DFT results

- SrEuTe2 (R-3m): HSE06 calculated energy band gap 1.41 eV
- trigonal Nb$_{3}$W$_{2}$Mo$_{4}$ (P-3m1, #164): r2SCAN elastic modulus c$_{11}$ 388 GPa, elastic modulus c$_{12}$ 171 GPa, elastic modulus c$_{13}$ 197 GPa, elastic modulus c$_{33}$ 354 GPa, elastic modulus c$_{44}$ 129 GPa, elastic modulus c$_{14}$ 29.2 GPa
- trigonal BaBePH (P3m1, #156): PBEsol lowest Γ-point phonon frequency excluding acoustic modes (imaginary reported as negative) 173.0 cm⁻¹, average electronic part of the relative permittivity 9.434, orientationally averaged refractive index in the long-wavelength limit 3.071, Δn (n$_{e}$ − n$_{o}$) -0.112
- Bi2Ge2Se5 (P-3m1): HSE06+SOC intrinsic S at 600 K 87 μV K⁻¹
- trigonal Ag$_{2}$FeGaO$_{4}$ (P-3m1, #164): r2SCAN+U effective mass of electrons in the (001) plane 0.66 m_0, m$_{e}$* along c 0.28 m_0
- urusovite CuAlO(AsO$_{4}$), 300 K: r2SCAN intragranular κ$_{lat}$ along the a axis (grain size 100 nm) 3.9 W/m·K, lattice thermal conductivity along the b axis within a single 100 nm grain 5.0 W/m·K, c-axis lattice thermal conductivity of a single 100 nm grain 3.5 W/m·K
- P63/mmc WS2(0001) on R-3 CaSnO3(0001): r2SCAN+rVV10 W$_{sep}$ 0.452 J/m², shortest nearest-neighbour distance across the interface 3.08 Å, interfacial dipole 0.693 eV
- MgPd6Au2 (P42/mnm): r2SCAN ΔE$_{f}$ -0.29 eV atom⁻¹
- Y (0001) contact to monolayer SnS$_{2}$: r2SCAN+rVV10 (remark: the sheet didn't stay whole) work of adhesion W$_{adh}$ for rigid separation 9.269 J/m², vertical distance between the monolayer and the surface 1.449 Å, work function Φ of the contact 3.331 eV, vacuum-level shift ΔE$_{vac}$ upon sheet adsorption 3.031 eV
- Mn2InGaO6 (R3): r2SCAN+U ratio of bulk to shear moduli (K/G) 2.43, compressional wave velocity 6.97 km s⁻¹, v$_{t}$ 3.59 km s⁻¹, mean sound speed 4.02 km s⁻¹, θ$_{Debye}$ 543 K, lower limit of lattice thermal conductivity 1.6 W/m·K
- tetragonal Au$_{2}$In$_{3}$Sb (P-4m2, #115): r2SCAN unit cell dimension a 4.694 Å, length of lattice vector c 6.665 Å
- triclinic Ba(O$_{2}$)F$_{3}$ (P-1, #2): r2SCAN+rVV10 shifted to the HSE06 gap long-wavelength refractive index 1.73, high-frequency relative permittivity 2.98, index of refraction at 589 nm 1.86, long-wavelength birefringence 0.536, birefringence at 589 nm 0.760, optical absorption edge at 1 μm⁻¹ (direct transitions only) 2.69 eV
- Y3Ni8Sn (R3m): r2SCAN yttrium 4d occupation number per atom 2.4, E$_{F}$-referenced center of mass of the occupied Y 4d partial DOS -2.66 eV, nickel 3d occupation number per atom 8.9, E$_{F}$-referenced center of mass of the occupied Ni 3d partial DOS -1.84 eV, tin 5s occupation number per atom 1.4, E$_{F}$-referenced center of mass of the occupied Sn 5s partial DOS -8.23 eV
- CuNb2O6 (P-1): r2SCAN+U distance to the convex hull 31 meV per atom, crystal density 5.13 g/cm^3 [experimental value: CuNb2O6 (phase not stated): density = 5.6 g/cm³]
- C13H8Cu2N2O5 (C2/c): r2SCAN+SOC spin splitting of the valence band 0.00 meV, linear-in-k valence-band spin-splitting parameter 0.00 eV Å, conduction band spin-splitting energy 0.00 meV, conduction band spin splitting parameter α$_{c}$ 0.00 eV Å
- tetragonal TaFe$_{6}$In (P4/mmm, #123): PET-OMat-S (machine-learned potential) stiffness matrix element C11 110.2 GPa, stiffness matrix element C12 149.7 GPa, stiffness matrix element C13 123.8 GPa, stiffness matrix element C33 187.9 GPa, stiffness matrix element C44 44.50 GPa